Compound  Space group  Method  Energy difference between the first and second conduction bands [eV]  Effective mass of a hole (m*$_{h}$) [m_e]  Effective hole mass for density of states calculations [m_e]  Effective density of states at the valence band edge at room temperature [cm^-3]  VB1–VB2 splitting [eV]
CeH₂P₂O₆  P3̄m1  r2SCAN+rVV10  0.11  2.4  2.5  1e+20  0.47